Simulation summary

crystal  symmetry  system  method  result
BaSrIn4O8  Pm  at 12 GPa  r²SCAN  longest O bond length in the first coordination shell 2.252 angstrom; volume change -8.368 %
Hf2TiSiO8  Cmm2  -1% biaxial strain in the (001) plane  PBEsol  longest O bond length in the first coordination shell 2.071 angstrom; out-of-plane strain ε⊥ for the (001) orientation 0.619 %
BaIrO2  Cmcm, No. 63  biaxially strained by +2% in the (010) plane  r²SCAN  longest O bond length in the first coordination shell 2.034 angstrom; out-of-plane strain ε⊥ for the (010) orientation -1.322 %